Calculated properties

- La4PNSe2 (P2/m): r2SCAN+rVV10 46 component of the elastic stiffness tensor in Voigt notation 19.7 GPa
- cubic Sc2PdCu (No. 225): HSE06 hybrid DFT bulk modulus 103 GPa